NiCuZn2 (Fm-3m); r2SCAN; formation energy relative to the convex hull: 13 meV per atom; cohesion energy: 3.04 eV per atom; total density of states (TDOS) at EF: 0.37 per eV per atom; Sommerfeld constant without mass enhancement: 3.52 mJ/(mol K²); crystallographic density Dx: 8.76 g/cm³
CuNiSe3 (C2/m); r2SCAN; formation energy relative to the convex hull: 55 meV per atom; cohesion energy: 3.45 eV per atom; total density of states (TDOS) at EF: 0.34 per eV per atom; Sommerfeld constant without mass enhancement: 4.05 mJ/(mol K²); crystallographic density Dx: 6.39 g/cm³
La2NiZrS5 (Cmc21); r2SCAN; formation energy relative to the convex hull: 38 meV per atom; cohesion energy: 5.67 eV per atom; total density of states (TDOS) at EF: 0.06 per eV per atom; Sommerfeld constant without mass enhancement: 1.17 mJ/(mol K²); crystallographic density Dx: 5.21 g/cm³
CaPtBi (Pnma); r2SCAN; formation energy relative to the convex hull: 0.0 meV per atom; cohesion energy: 4.22 eV per atom; total density of states (TDOS) at EF: 0.41 per eV per atom; Sommerfeld constant without mass enhancement: 2.88 mJ/(mol K²); crystallographic density Dx: 10.26 g/cm³; ΔHf (incl. SOC): -0.804 eV per atom
Sc2AgAu2 (P4/mbm); r2SCAN; formation energy relative to the convex hull: 47 meV per atom; cohesion energy: 4.22 eV per atom; total density of states (TDOS) at EF: 0.57 per eV per atom; Sommerfeld constant without mass enhancement: 6.70 mJ/(mol K²); crystallographic density Dx: 9.97 g/cm³; ΔHf (incl. SOC): -0.704 eV per atom
Zr2C (R-3m); r2SCAN; formation energy relative to the convex hull: 25 meV per atom; cohesion energy: 7.05 eV per atom; total density of states (TDOS) at EF: 0.53 per eV per atom; Sommerfeld constant without mass enhancement: 3.72 mJ/(mol K²); crystallographic density Dx: 6.21 g/cm³
Zr4CNS2 (P-3m1); r2SCAN; formation energy relative to the convex hull: 42 meV per atom; cohesion energy: 6.82 eV per atom; total density of states (TDOS) at EF: 0.37 per eV per atom; Sommerfeld constant without mass enhancement: 6.96 mJ/(mol K²); crystallographic density Dx: 6.19 g/cm³
V2NiGa (P4/mmm); r2SCAN; formation energy relative to the convex hull: 12 meV per atom; cohesion energy: 4.50 eV per atom; total density of states (TDOS) at EF: 0.92 per eV per atom; Sommerfeld constant without mass enhancement: 8.68 mJ/(mol K²); crystallographic density Dx: 7.48 g/cm³
Pd5ZnAs (P4/mmm); r2SCAN; formation energy relative to the convex hull: 0.0 meV per atom; cohesion energy: 3.98 eV per atom; total density of states (TDOS) at EF: 0.31 per eV per atom; Sommerfeld constant without mass enhancement: 5.04 mJ/(mol K²); crystallographic density Dx: 10.37 g/cm³
TiMo3Mn2B4 (Amm2); r2SCAN; formation energy relative to the convex hull: 24 meV per atom; cohesion energy: 5.85 eV per atom; total density of states (TDOS) at EF: 0.40 per eV per atom; Sommerfeld constant without mass enhancement: 9.3 mJ/(mol K²); crystallographic density Dx: 7.62 g/cm³
Ag5SnSe5 (C2/m); r2SCAN; formation energy relative to the convex hull: 74 meV per atom; cohesion energy: 2.90 eV per atom; total density of states (TDOS) at EF: 0.40 per eV per atom; Sommerfeld constant without mass enhancement: 10.4 mJ/(mol K²); crystallographic density Dx: 7.02 g/cm³; ΔHf (incl. SOC): -0.147 eV per atom
Sc4Rh5In (P4/mmm); r2SCAN; formation energy relative to the convex hull: 37 meV per atom; cohesion energy: 5.55 eV per atom; total density of states (TDOS) at EF: 0.22 per eV per atom; Sommerfeld constant without mass enhancement: 5.1 mJ/(mol K²); crystallographic density Dx: 8.14 g/cm³
YSc2RhIn3Ge2 (Amm2); r2SCAN; formation energy relative to the convex hull: 51 meV per atom; cohesion energy: 4.35 eV per atom; total density of states (TDOS) at EF: 0.29 per eV per atom; Sommerfeld constant without mass enhancement: 6.21 mJ/(mol K²); crystallographic density Dx: 6.94 g/cm³
SrMg2Zn2In2 (R-3m); r2SCAN; formation energy relative to the convex hull: 66 meV per atom; cohesion energy: 2.12 eV per atom; total density of states (TDOS) at EF: 0.26 per eV per atom; Sommerfeld constant without mass enhancement: 4.34 mJ/(mol K²); crystallographic density Dx: 4.87 g/cm³
Cr4Fe5 (I4/mmm); r2SCAN; formation energy relative to the convex hull: 213 meV per atom; cohesion energy: 3.93 eV per atom; total density of states (TDOS) at EF: 0.63 per eV per atom; Sommerfeld constant without mass enhancement: 13.32 mJ/(mol K²); crystallographic density Dx: 7.85 g/cm³
MgHf (P4/nmm); r2SCAN; formation energy relative to the convex hull: 0.0 meV per atom; cohesion energy: 4.04 eV per atom; total density of states (TDOS) at EF: 0.38 per eV per atom; Sommerfeld constant without mass enhancement: 1.78 mJ/(mol K²); crystallographic density Dx: 7.49 g/cm³; ΔHf (incl. SOC): -0.005 eV per atom
VW2Mo (P4/mmm); r2SCAN; formation energy relative to the convex hull: 22 meV per atom; cohesion energy: 6.64 eV per atom; total density of states (TDOS) at EF: 0.35 per eV per atom; Sommerfeld constant without mass enhancement: 3.32 mJ/(mol K²); crystallographic density Dx: 14.13 g/cm³; ΔHf (incl. SOC): -0.070 eV per atom
Zr3Co8Al (P3m1); r2SCAN; formation energy relative to the convex hull: 76 meV per atom; cohesion energy: 5.11 eV per atom; total density of states (TDOS) at EF: 0.78 per eV per atom; Sommerfeld constant without mass enhancement: 22.0 mJ/(mol K²); crystallographic density Dx: 7.89 g/cm³
Rb3Cr2SnBr9 (P-3m1); r²SCAN+U+rVV10; formation energy relative to the convex hull: 42 meV per atom; total density of states (TDOS) at EF: 0.09 per eV per atom; Sommerfeld constant without mass enhancement: 3.3 mJ/(mol K²); crystallographic density Dx: 4.20 g/cm³; ΔHf (incl. SOC): -1.332 eV per atom
TiZn3 (Pmmn); r2SCAN; formation energy relative to the convex hull: 62 meV per atom; cohesion energy: 2.44 eV per atom; total density of states (TDOS) at EF: 0.56 per eV per atom; Sommerfeld constant without mass enhancement: 5.32 mJ/(mol K²); crystallographic density Dx: 6.86 g/cm³
MnPd4Au (C2/m); r2SCAN; formation energy relative to the convex hull: 8 meV per atom; cohesion energy: 4.12 eV per atom; total density of states (TDOS) at EF: 0.43 per eV per atom; Sommerfeld constant without mass enhancement: 6.06 mJ/(mol K²); crystallographic density Dx: 12.23 g/cm³; ΔHf (incl. SOC): -0.285 eV per atom
LaGe2 (Cmmm); r2SCAN; formation energy relative to the convex hull: 51 meV per atom; cohesion energy: 4.61 eV per atom; total density of states (TDOS) at EF: 0.53 per eV per atom; Sommerfeld constant without mass enhancement: 3.75 mJ/(mol K²); crystallographic density Dx: 6.50 g/cm³ [measured: LaGe2 (phase not stated): Sommerfeld coefficient = 3.9 mJ/(mol K²) (specific heat); LaGe2 (α-ThSi2 type, I41/amd): density = 7.059 g/cm³ (pycnometric)]
ZrTaSi2As2 (P4mm); r2SCAN; formation energy relative to the convex hull: 31 meV per atom; cohesion energy: 5.47 eV per atom; total density of states (TDOS) at EF: 0.25 per eV per atom; Sommerfeld constant without mass enhancement: 3.48 mJ/(mol K²); crystallographic density Dx: 7.76 g/cm³; ΔHf (incl. SOC): -0.685 eV per atom
BaAgAu (P-6m2); r2SCAN; formation energy relative to the convex hull: 0.0 meV per atom; cohesion energy: 3.36 eV per atom; total density of states (TDOS) at EF: 0.30 per eV per atom; Sommerfeld constant without mass enhancement: 2.16 mJ/(mol K²); crystallographic density Dx: 8.46 g/cm³; ΔHf (incl. SOC): -0.573 eV per atom